{"formula": "Sm3WO9B", "sg": "P6_3, #173", "case": "at 300 K", "xc": "r2SCAN", "third-order force as a percentage of the second-order force for classical thermal displacements": 14, "% of heat-carrying phonon scattering from 4ph processes": 6, "coherences' conductivity κ_C as a percentage of total lattice thermal conductivity": 14}
{"formula": "PtPd5Ge3", "sg": "Amm2, #38", "xc": "r2SCAN", "bulk modulus K [GPa]": 174}
{"formula": "Y2CF2", "sg": "P6_3mc, #186", "xc": "r2SCAN", "average volume per atom [A^3/atom]": 14.9}
{"formula": "VNaTeO6", "sg": "P-31c, #163", "xc": "r2SCAN", "average Bader volume per Na atom [Å3]": 8.8, "average Bader volume per V atom [Å3]": 6.2, "average Bader volume per Te atom [Å3]": 8.7, "average Bader volume per O atom [Å3]": 15.0}
{"formula": "IrMn3Zr2", "sg": "R-3m, #166", "xc": "r2SCAN", "nearest-neighbour spacing d(Mn–Mn) [angstrom]": 2.57, "Mn–Ir nearest-neighbor distance [angstrom]": 2.61, "Zr–Ir nearest-neighbor distance [angstrom]": 3.01}
{"formula": "AlCo8", "sg": "I4/mmm, #139", "xc": "r2SCAN + SOC", "spin magnetisation [T]": 1.61}
{"formula": "L12 Pt3Al", "xc": "HSE06", "lowest Γ-point phonon frequency excluding acoustic modes (imaginary reported as negative) [1/cm]": 105.8}
{"formula": "AgBa2O2F", "sg": "R-3m, #166", "xc": "r2SCAN", "4d orbital population per Ag atom (occupied states)": 9.7, "occupied Ag 4d band centre relative to the VBM [eV]": -2.70, "5p orbital population per Ba atom (occupied states)": 5.8, "occupied Ba 5p band centre relative to the VBM [eV]": -11.03, "2p orbital population per O atom (occupied states)": 5.4, "occupied O 2p band centre relative to the VBM [eV]": -1.45}
{"formula": "Y2Pt4CuP3", "sg": "P-4m2", "xc": "r2SCAN", "Fermi-level DOS including spin-orbit effects [per eV per atom]": 0.43, "binding energy per atom relative to free atoms (SOC included) [eV atom⁻¹]": 5.23}
{"formula": "PdNi2S4", "sg": "Cmmm, #65", "xc": "HSE06", "lowest Γ-point phonon frequency excluding acoustic modes (imaginary reported as negative) [1/cm]": -240.6}
{"formula": "Hf3O3N2", "sg": "Cmcm", "case": "S on N's site", "xc": "HSE06", "transition level ε(+/-) measured from the VBM [eV]": 3.56, "transition level ε(+/-) measured down from the CBM [eV]": 1.02, "transition level ε(-/2-) measured from the VBM [eV]": 4.26, "transition level ε(-/2-) measured down from the CBM [eV]": 0.32, "transition level ε(2-/3-) measured from the VBM [eV]": 4.51, "transition level ε(2-/3-) measured down from the CBM [eV]": 0.07}
{"formula": "NbRb2OF5", "sg": "I4mm, #107", "xc": "HSE06", "calculated min. direct gap [eV]": 6.50, "calculated band gap including spin-orbit coupling [eV]": 6.46}
{"formula": "ZnHgSe2", "sg": "Pmn2_1, #31", "xc": "r2SCAN+rVV10 and r2SCAN", "remark": "signs depend on the cell's orientation", "piezoelectric strain coefficient d15 [pC/N]": 13.3, "piezoelectric strain coefficient d24 [pC/N]": 12.4, "piezoelectric strain coefficient d31 [pC/N]": 3.8, "piezoelectric strain coefficient d32 [pC/N]": 2.0, "piezoelectric strain coefficient d33 [pC/N]": -5.1}
{"formula": "amorphous SiO2–ZrO2–B2O3 (71.5 mol% SiO2, 24.9 mol% ZrO2, 3.6 mol% B2O3)", "xc": "r2SCAN+rVV10", "remark": "a learned potential made the glass; the cells have voids", "average Born effective charge of B [e]": 2.37, "average Born effective charge of O [e]": -1.79, "average Born effective charge of Si [e]": 3.34, "average Born effective charge of Zr [e]": 4.32}
{"formula": "CrWY2Si2C", "sg": "Cm, #8", "xc": "r2SCAN", "Cr–C nearest-neighbor distance [angstrom]": 1.90, "W–C nearest-neighbor distance [angstrom]": 2.01, "Cr–Si nearest-neighbor distance [angstrom]": 2.46, "nearest-neighbour spacing d(Si–Si) [angstrom]": 2.49, "Y–C nearest-neighbor distance [angstrom]": 2.57}
{"formula": "Al4NP2Sb", "sg": "P1, #1", "xc": "PBEsol", "enthalpy of formation [eV atom⁻¹]": -0.38}
{"formula": "Ba2Cu3AgO4", "sg": "C2/m", "case": "-2% uniaxial strain along [010]", "xc": "r2SCAN+rVV10", "strain energy [meV/atom]": 1.962, "uniaxial stress σ (positive in tension) [GPa]": -1.913}
{"formula": "Ca2La2Ir", "sg": "P4/mmm", "xc": "r2SCAN", "mean net atomic charge of Ca from Bader analysis [e]": 0.69, "mean net atomic charge of La from Bader analysis [e]": 0.64, "mean net atomic charge of Ir from Bader analysis [e]": -2.66}
{"formula": "TaFrB2O6", "sg": "Pmn2_1, #31", "xc": "r2SCAN", "CBM effective mass [m_e]": 0.81}
{"formula": "AlMnHf", "sg": "Amm2, #38", "xc": "PBEsol+DMFT at 600 K with a fixed double counting, paramagnetic", "DMFT spectral gap in the paramagnetic state [eV]": 0.0, "maximum instantaneous local moment along a single axis (DMFT) [μB]": 2.79, "largest long-lived local moment along one axis in paramagnetic DMFT [μB]": 2.17}
{"formula": "AgGeSiP3", "sg": "Cm, #8", "xc": "HSE06 + SOC", "undoped conductivity σ divided by scattering time τ at room temperature [×10¹⁸ per Ω m s]": 0.0053, "undoped conductivity σ divided by scattering time τ at 600 K [×10¹⁸ per Ω m s]": 0.34, "undoped conductivity σ divided by scattering time τ at 900 K [×10¹⁸ per Ω m s]": 1.8}
{"formula": "Ru3ScC", "sg": "Pm-3m, #221", "xc": "r2SCAN", "plasma frequency [eV]": 4.42, "square root of the mean-square Fermi velocity [×10⁵ m/s]": 4.81, "bulk resistivity × electron mean free path [×10⁻¹⁶ Ω m²]": 13.1}
{"formula": "Zn2Rh3W", "sg": "P4/mmm, #123", "xc": "r2SCAN", "shear modulus G [GPa]": 101, "Young modulus [GPa]": 264, "transverse contraction ratio": 0.31, "density ρ [g/cc]": 12.5, "hydrostatic bulk modulus [GPa]": 226, "universal anisotropy index (5G_V/G_R + K_V/K_R − 6)": 1.0}
{"formula": "VO", "sg": "P4/nmm, #129", "case": "+1.5% shear strain between [100] and [001]", "xc": "MACE-MPA-0 (machine-learned potential)", "remark": "doubtful: it relaxed to a cell whose proportions differ from the given one's by over 8%", "lowest Γ-point phonon frequency excluding acoustic modes (imaginary reported as negative) [1/cm]": 78.14}
{"formula": "Mg4CaBaAs4", "sg": "Cmme, #67", "xc": "LDA", "remark": "doubtful", "directionally averaged hole effective mass (harmonic mean) [m_e]": 0.426}
{"formula": "Bi2In2Ba2P", "sg": "C2/m, #12", "xc": "r2SCAN+rVV10", "Bi 6s-band center vs. E_F (occupied states) [eV]": -10.71, "6p orbital population per Bi atom (occupied states)": 3.7, "Bi 6p-band center vs. E_F (occupied states) [eV]": -2.16, "3p orbital population per P atom (occupied states)": 4.4, "P 3p-band center vs. E_F (occupied states) [eV]": -2.33}
{"formula": "NpPO4", "sg": "P21/c", "xc": "r2SCAN shifted to the HSE06 gap", "direct absorption edge (α = 1 μm⁻¹) [eV]": 3.95, "calculated onset–gap separation (E_onset − E_gap) [eV]": 0.02, "direct absorption edge (α = 10 μm⁻¹) [eV]": 6.24, "α_dir(589 nm) [per μm]": 0.00, "theoretical maximum power conversion efficiency of a 0.5 μm thick solar cell from direct absorption [%]": 0.0}
{"formula": "Zr3RuO", "sg": "Cmcm", "case": "dilute Co solute", "xc": "r2SCAN", "remark": "it replaces Ru; with a chemical potential of -1.31 eV for the replaced atom", "solution enthalpy referenced to the pure solute element [eV]": -0.71}
{"formula": "TbAs(100) grown on Bi2O2Te(112)", "xc": "r2SCAN+rVV10", "remark": "this method failed a lab check: work of separation", "separation work [J/m²]": 0.68}
{"formula": "Al2SrSe4", "sg": "I422, #97", "xc": "PBEsol", "CBM effective mass [m_e]": 0.35}
{"formula": "IrRh2Ni2Al5", "sg": "R3m", "case": "(11-20) surface, 6.2 Å film", "xc": "PET-OMat-S (machine-learned potential)", "specific surface energy [J/m²]": 1.58}
{"formula": "ZnK2SiTe4", "sg": "I-42m, #121", "xc": "r2SCAN+rVV10", "VB1–VB2 splitting [eV]": 0.00}